formula, space group, functional, result
ZrCrSe3F, P-1, r2SCAN+rVV10, unit cell volume 1514 Å³; number of atoms in the cell 72
3R-MoS2, R3m, r2SCAN+D4, unit cell volume (hexagonal axes) 163.1 Å³; number of formula units Z 3